Q: What does r2SCAN give for Sn₃Pd₂Ba (space group C2/m)?
A: The energy above hull is 67 meV/atom, the cohesive energy is 3.95 eV/atom, the states at Fermi level is 0.40 per eV per atom, the unenhanced Sommerfeld coefficient is 5.70 mJ/(mol K²), the density is 7.97 g/cm³ and the formation energy with spin-orbit coupling is -0.607 eV/atom.

Task: estimate the r2SCAN result for Ga₃Ni (space group Cmcm).
Answer: energy above hull 84 meV/atom, cohesive energy 3.49 eV/atom, states at Fermi level 0.25 per eV per atom, unenhanced Sommerfeld coefficient 2.36 mJ/(mol K²) and density 7.55 g/cm³

Q: What does r2SCAN give for HfRh₂Ge (space group I4/mmm)?
A: The energy above hull is 69 meV/atom, the cohesive energy is 6.12 eV/atom, the states at Fermi level is 0.21 per eV per atom, the unenhanced Sommerfeld coefficient is 1.96 mJ/(mol K²), the density is 12.39 g/cm³ and the formation energy with spin-orbit coupling is -0.841 eV/atom.

Task: estimate the r2SCAN result for Ca6PtAg5 (space group Cmmm).
Answer: energy above hull 32 meV/atom, cohesive energy 3.11 eV/atom, states at Fermi level 0.71 per eV per atom, unenhanced Sommerfeld coefficient 20.2 mJ/(mol K²), density 5.58 g/cm³ and formation energy with spin-orbit coupling -0.390 eV/atom